Computed values

Compound, Space group, Functional, Result, measured
MnCoMg6O8, "P4/mmm, No. 123", r2SCAN+U, distance to the convex hull 16 meV per atom; volumetric mass density 4.20 g/cm³, -
ScLiCs2Br6, "R-3m, No. 166", r2SCAN+rVV10, distance to the convex hull 0.0 meV per atom; cohesive energy (E_coh) 3.65 eV per atom; volumetric mass density 4.21 g/cm³, -
KGaGeSe3, Cmcm, r2SCAN+rVV10, distance to the convex hull 86 meV per atom; cohesive energy (E_coh) 3.44 eV per atom; volumetric mass density 4.44 g/cm³, -
Cs2Pd3P4O14, "Cmc21, No. 36", r2SCAN, distance to the convex hull 0.0 meV per atom; cohesive energy (E_coh) 4.85 eV per atom; volumetric mass density 3.94 g/cm³, -
Mn6Zn3O16, "P21, No. 4", r2SCAN+U, distance to the convex hull 104 meV per atom; volumetric mass density 4.78 g/cm³, -
TcTl2Br6, "Fm-3m, No. 225", r2SCAN+rVV10, distance to the convex hull 0.0 meV per atom; cohesive energy (E_coh) 3.06 eV per atom; volumetric mass density 6.12 g/cm³; formation energy E_f calculated with spin–orbit coupling (SOC) -0.770 eV per atom, -
InBeF3, "Pnma, No. 62", r2SCAN, distance to the convex hull 72 meV per atom; cohesive energy (E_coh) 4.55 eV per atom; volumetric mass density 4.13 g/cm³, -
cesium tetrabromocuprate, "P4/mmm, No. 123", r2SCAN+rVV10, distance to the convex hull 50 meV per atom; cohesive energy (E_coh) 3.00 eV per atom; volumetric mass density 3.74 g/cm³, -
TlLi5O4, "P42/nmc, No. 137", r2SCAN, distance to the convex hull 0.0 meV per atom; cohesive energy (E_coh) 3.85 eV per atom; volumetric mass density 4.91 g/cm³; formation energy E_f calculated with spin–orbit coupling (SOC) -1.716 eV per atom, -
AlInNa2F6, "R3, No. 146", r2SCAN, distance to the convex hull 72 meV per atom; cohesive energy (E_coh) 4.43 eV per atom; volumetric mass density 3.49 g/cm³, -
PuK2CsBr6, "P21/c, No. 14", r2SCAN+U, distance to the convex hull 37 meV per atom; volumetric mass density 3.82 g/cm³, -
CsK2CdI5, I4/mcm, r2SCAN+rVV10, distance to the convex hull 6 meV per atom; cohesive energy (E_coh) 2.64 eV per atom; volumetric mass density 4.23 g/cm³; formation energy E_f calculated with spin–orbit coupling (SOC) -1.377 eV per atom, -
Tl2NiPdCl6, Fm-3m, r2SCAN+U, distance to the convex hull 59 meV per atom; volumetric mass density 5.54 g/cm³; formation energy E_f calculated with spin–orbit coupling (SOC) -0.910 eV per atom, -
VCu3SeS3, "R3m, No. 160", r2SCAN, distance to the convex hull 0.0 meV per atom; cohesive energy (E_coh) 4.15 eV per atom; volumetric mass density 4.33 g/cm³, -
CdRb2Br2Cl2, "I4/mmm, No. 139", r2SCAN+rVV10, distance to the convex hull 0.0 meV per atom; cohesive energy (E_coh) 3.02 eV per atom; volumetric mass density 3.76 g/cm³, -
NpYLaO6, "P-31c, No. 163", r2SCAN, distance to the convex hull 50 meV per atom; cohesive energy (E_coh) 6.76 eV per atom; volumetric mass density 6.54 g/cm³; formation energy E_f calculated with spin–orbit coupling (SOC) -3.525 eV per atom, -
PuU2Rb3Te6, "C2/m, No. 12", r2SCAN+rVV10, distance to the convex hull 0.0 meV per atom; cohesive energy (E_coh) 4.09 eV per atom; volumetric mass density 6.22 g/cm³, -
Ca6Ge2O, "Fm-3m, No. 225", r2SCAN, distance to the convex hull 90 meV per atom; cohesive energy (E_coh) 3.69 eV per atom; volumetric mass density 3.05 g/cm³, -
KCs4H3F2, "Immm, No. 71", r2SCAN+rVV10, distance to the convex hull 31 meV per atom; cohesive energy (E_coh) 2.61 eV per atom; volumetric mass density 3.82 g/cm³, -
cubic strontium nickel tungstate, -, r2SCAN+U, distance to the convex hull 7 meV per atom; volumetric mass density 6.92 g/cm³, "Sr2NiWO6 (tetragonal double perovskite, I4/m): density 6.97 g/cm³ (powder, nanostructure, 292 K, X-ray density, nanocrystalline, 49 nm crystallites, XRD Rietveld refinement)"
CoSrF4, "P21, No. 4", r2SCAN+U, distance to the convex hull 28 meV per atom; volumetric mass density 4.46 g/cm³, -
MoAl2Ac3O9, "P-3m1, No. 164", r2SCAN+U, distance to the convex hull 26 meV per atom; volumetric mass density 8.80 g/cm³; formation energy E_f calculated with spin–orbit coupling (SOC) -3.407 eV per atom, -
C7H6BNO2, "P21/c, No. 14", r2SCAN+rVV10, distance to the convex hull 244 meV per atom; cohesive energy (E_coh) 5.36 eV per atom; volumetric mass density 1.50 g/cm³, -
UGaInCl6, "P-31c, No. 163", r2SCAN+U, distance to the convex hull 122 meV per atom; volumetric mass density 3.46 g/cm³, -
InYTeO6, "P-31c, No. 163", r2SCAN, distance to the convex hull 34 meV per atom; cohesive energy (E_coh) 5.02 eV per atom; volumetric mass density 5.99 g/cm³; formation energy E_f calculated with spin–orbit coupling (SOC) -2.142 eV per atom, -
MgZnV2O6, Cm, r2SCAN+U, distance to the convex hull 59 meV per atom; volumetric mass density 3.64 g/cm³, -
BiAlNi2Hf2, "I-42d, No. 122", r2SCAN, distance to the convex hull 4 meV per atom; cohesive energy (E_coh) 5.18 eV per atom; volumetric mass density 10.64 g/cm³; formation energy E_f calculated with spin–orbit coupling (SOC) -0.508 eV per atom, -
KLiPuO3, P21/m, r2SCAN, distance to the convex hull 44 meV per atom; cohesive energy (E_coh) 4.99 eV per atom; volumetric mass density 5.87 g/cm³; formation energy E_f calculated with spin–orbit coupling (SOC) -2.647 eV per atom, -
EuNaPS4, "P21/m, No. 11", r2SCAN, distance to the convex hull 10 meV per atom; cohesive energy (E_coh) 3.90 eV per atom; volumetric mass density 3.27 g/cm³, -
CuBa2F6, "Cmce, No. 64", r2SCAN+U, distance to the convex hull 0.0 meV per atom; volumetric mass density 5.51 g/cm³, -
VMg14SrO16, "Pmmm, No. 47", r2SCAN+U, distance to the convex hull 112 meV per atom; volumetric mass density 3.82 g/cm³, -
Na2Cu2Si4O11·2H2O, "P-1, No. 2", r2SCAN, distance to the convex hull 18 meV per atom; cohesive energy (E_coh) 5.06 eV per atom; volumetric mass density 3.05 g/cm³, -